At the DFT (r2SCAN) level, cubic MgRhCuSn (F-43m) shows a volume of the conventional unit cell of 250.9 Å³ and a number of formula units Z of 4.
At the PBE0 level, triclinic Ba23Sr6CuO30 (P1) shows a unit cell volume (Z = 1) of 1212 Å³.
At the PET-OMAD-S (machine-learned potential) level, Li (Im-3m) shows a unit cell volume of 40.47 Å³ and a number of atoms in the cell of 2.
According to SG4, BaCdSb2 (P4/nmm) has a unit cell volume of 243.0 Å³ and a number of atoms in the cell of 8.